Simulation summary

## PbGeTe6 (P4/mmm), +2.4% biaxial strain in the (110) plane
r²SCAN+rVV10 results
remark: doubtful
elastic strain energy: 5.600 meV/atom

## Sr2SeH2 (I4/mmm, #139), +2.25% shear deformation between [110] and [001]
PBEsol results
elastic strain energy: 0.562 meV/atom
τ_shear: 0.412 GPa

## cubic antiperovskite Ca3GeO (Pm-3m), +3% biaxial strain in the (001) plane, other dimensions held
r²SCAN results
elastic strain energy: 17.29 meV/atom
mean biaxial stress (tension positive): 4.266 GPa

## HgTe (mercury telluride) (P42/mnm, #136), +1.5% (001) biaxial strain
optPBE-vdW results
elastic strain energy: 2.167 meV/atom
mean biaxial stress (tension positive): 0.592 GPa

## L12-ordered PtFe3, -2.4% (110) biaxial strain
MACE-MPA-0 (machine-learned potential) results
elastic strain energy: 13.14 meV/atom
mean biaxial stress (tension positive): -6.864 GPa

## SrO2 (strontium peroxide) (I4/mmm, #139), -1% strain applied along the [100] axis
MACE-MPA-0 (machine-learned potential) results
elastic strain energy: 0.560 meV/atom
uniaxial stress (tension positive): -1.196 GPa

## Mg3ZnTe4 (P-43m), +4.5% biaxial strain in the (111) plane
PET-OMAD-S (machine-learned potential) results
elastic strain energy: 25.85 meV/atom
mean biaxial stress (tension positive): 2.744 GPa

## TiLaNO2 (I212121, #24), +3% (001) biaxial strain
PET-MAD-S 1.6 (machine-learned potential) results
elastic strain energy: 23.88 meV/atom
mean biaxial stress (tension positive): 9.898 GPa

## Ca3S2Te (P-3m1, #164), -2.25% (0001) biaxial strain
PET-OMat-S (machine-learned potential) results
elastic strain energy: 8.056 meV/atom
mean biaxial stress (tension positive): -2.273 GPa

## TaMg3N3 (Cmcm, #63), +2% (100) biaxial strain
r²SCAN+SOC results
elastic strain energy: 3.516 meV/atom
mean biaxial stress (tension positive): 1.884 GPa

## AlRu7 (Fm-3m, #225), +6.75% shear deformation between [110] and [001]
GFN1-xTB (tight binding) results
elastic strain energy: 32.45 meV/atom
τ_shear: 11.37 GPa

## InGaAsP (P-4m2), +0.75% uniaxial strain along [001]
r²SCAN-L results
elastic strain energy: 0.839 meV/atom
uniaxial stress (tension positive): 0.634 GPa

## SiO2 (silica) (Ia-3d, #230), +1.5% (111) biaxial strain, out-of-plane dimension fixed
PET-OMAD-S (machine-learned potential) results
elastic strain energy: 4.754 meV/atom
mean biaxial stress (tension positive): 2.884 GPa

## Al6P5As (C222), +2.4% uniaxial strain along [010], other dimensions held
GFN1-xTB (tight binding) results
elastic strain energy: 3.845 meV/atom
uniaxial stress (tension positive): 2.312 GPa

## HfSSe (P3m1, #156), -2.4% (0001) biaxial strain
PET-OMat-S+D3(BJ) (machine-learned potential) results
elastic strain energy: 12.36 meV/atom
mean biaxial stress (tension positive): -3.719 GPa

## Pt3V (Pm-3m, #221), +2% (001) biaxial strain
MEAM (force field) results
elastic strain energy: 11.40 meV/atom
mean biaxial stress (tension positive): 7.537 GPa

## ZrPd2O6 (P-31m), -1% uniaxial strain along [1-100]
PBEsol results
elastic strain energy: 0.716 meV/atom
uniaxial stress (tension positive): -2.033 GPa

## In3Fe2 (P-3m1, #164), -1% (0001) biaxial strain
PET-OMat-S (machine-learned potential) results
elastic strain energy: 2.145 meV/atom
mean biaxial stress (tension positive): -1.816 GPa

## Ga3BP4 (R3m, #160), +2% strain applied along the [0001] axis
PET-MAD-S 1.6 (machine-learned potential) results
elastic strain energy: 4.551 meV/atom
uniaxial stress (tension positive): 4.038 GPa

## Cu2NiBa (R3m, #160), +1% (0001) biaxial strain
MACE-MPA-0 (machine-learned potential) results
elastic strain energy: 2.116 meV/atom
mean biaxial stress (tension positive): 1.535 GPa

## HgZn3S3Te (R3m), -1.6% uniaxial strain along [1-100]
PET-MAD-S 1.6+D3(BJ) (machine-learned potential) results
elastic strain energy: 1.200 meV/atom
uniaxial stress (tension positive): -0.992 GPa

## Li10SiP2Se12 (P42mc, #105), +0.5% strain applied along the [100] axis
PET-OMat-S (machine-learned potential) results
elastic strain energy: 0.049 meV/atom
uniaxial stress (tension positive): 0.136 GPa

## C13H10N4O5 (C2, #5), +1.5% (010) biaxial strain
r²SCAN+D3(BJ) results
elastic strain energy: 0.410 meV/atom
mean biaxial stress (tension positive): 0.454 GPa

## Zr2TiSn2Se10 (P3m1), -2.4% uniaxial strain along [1-100], other dimensions held
PET-MAD-S 1.6+D3(BJ) (machine-learned potential) results
elastic strain energy: 5.127 meV/atom
uniaxial stress (tension positive): -2.820 GPa

## La12PdAuIn4 (P-62m), -1.5% biaxial strain in the (0001) plane
PET-OMat-S (machine-learned potential) results
elastic strain energy: 0.746 meV/atom
mean biaxial stress (tension positive): -0.265 GPa

## MgZn5S4Se2 (P3m1), -2% biaxial strain in the (0001) plane
PBEsol results
elastic strain energy: 7.309 meV/atom
mean biaxial stress (tension positive): -2.890 GPa

## AgLiB2S4 (I-4, #82), +3.38% shear deformation between [110] and [001]
PET-MAD-S 1.6+D3(BJ) (machine-learned potential) results
elastic strain energy: 2.516 meV/atom
τ_shear: 1.572 GPa

## Co3NiHf8 (P4/mmm, #123), +2.25% (001) biaxial strain
PET-OMat-S (machine-learned potential) results
elastic strain energy: 9.804 meV/atom
mean biaxial stress (tension positive): 4.064 GPa

## Ta3Cr (P4/mmm), -2% biaxial strain in the (100) plane
PET-OMat-S (machine-learned potential) results
elastic strain energy: 10.29 meV/atom
mean biaxial stress (tension positive): -5.000 GPa

## Bi2AlGa (Pmm2, #25), +3% (001) biaxial strain
r²SCAN results
remark: doubtful
elastic strain energy: 11.44 meV/atom